First-principles data

Calculations on Ir2Co4AlGa5 (I4/mmm) with optPBE-vdW (remark: another spin order may be lower) yield a total magnetic moment of 1.09 μB/formula unit.
With DFT-PBE, we obtain for MnZnSeTe (P3m1, #156) (remark: not the ground state) a total magnetic moment of 4.78 μB/formula unit.
With DFT (r2SCAN), we obtain for CsSr2ReO6 (C2/m, #12) a total magnetic moment of 0.00 μB/formula unit.
Calculations on SO3I2Cl (C2/m, #12) with HSE06+D3 yield a total magnetic moment of 0.00 μB/formula unit.
Calculations on Ta3OsRu2Fe3Zn3 (Imm2, #44) with BLYP (remark: another spin order may be lower) yield a total magnetic moment of 2.12 μB/formula unit.
With DFT (r2SCAN), we obtain for MoH (P42/mmc) a total magnetic moment of 0.00 μB/formula unit.
Calculations on Li3PtAg5Sn3 (P3m1) with DFT (r2SCAN) yield a total magnetic moment of 0.00 μB/formula unit.
With hybrid DFT (HSE06), we obtain for MnFe2Ni3 (Amm2) (remark: another spin order may be lower) a total magnetic moment of 11.76 μB/formula unit.
With DFT (r2SCAN), we obtain for K3Cd2IrO6 (C2/m, #12) (remark: the magnetic order is undecided) a total magnetic moment of 0.00 μB/formula unit.
Calculations on RbDyO2 (P63/mmc, #194) with hybrid DFT (HSE06) (remark: 4f moments left out) yield a total magnetic moment of 0.00 μB/formula unit.
Calculations on MnNi6Zn (P-6m2) with DFT (r2SCAN) yield a total magnetic moment of 7.13 μB/formula unit.
Calculations on Fe2PtPd (Pmmm, #47) with WC (remark: another spin order may be lower) yield a total magnetic moment of 6.64 μB/formula unit.
With r2SCAN+rVV10, we obtain for InGa3Te4 (P63mc, #186) a total magnetic moment of 0.00 μB/formula unit.
Calculations on TiO(SO4) (C2/c, #15) with r2SCAN+rVV10 yield a total magnetic moment of 0.00 μB/formula unit.
Calculations on FeTa2TeS5 (Cm, #8) with HISS (remark: another spin order may be lower) yield a total magnetic moment of 1.61 μB/formula unit.
With WC, we obtain for Co3Fe (C2/m, #12) a total magnetic moment of 7.14 μB/formula unit.
Calculations on Li2MgAu (F-43m, #216) with DFT (r2SCAN) yield a total magnetic moment of 0.00 μB/formula unit.
With DFT (r2SCAN), we obtain for BeGeN2 (Pmc21, #26) a total magnetic moment of 0.00 μB/formula unit.
With DFT (r2SCAN), we obtain for Ni4Al3Si (P-3m1, #164) a total magnetic moment of 0.00 μB/formula unit.
Calculations on La3Co2C3 (I4/mmm, #139) with DFT (r2SCAN) yield a total magnetic moment of 0.00 μB/formula unit.
With r2SCAN+rVV10, we obtain for CaSc2Te4 (C2/m, #12) a total magnetic moment of 0.00 μB/formula unit.
Calculations on NaTaSi2P4 (R3m, #160) with r2SCAN+rVV10 yield a total magnetic moment of 0.00 μB/formula unit.
Calculations on Sc2(SeO3)3 (P63/m, #176) with DFT (r2SCAN) yield a total magnetic moment of 0.00 μB/formula unit.
Calculations on CrTiN2 (P4/mmm, #123) with DFT (LDA) (remark: other calculations of this phase find no net moment) yield a total magnetic moment of 2.37 μB/formula unit.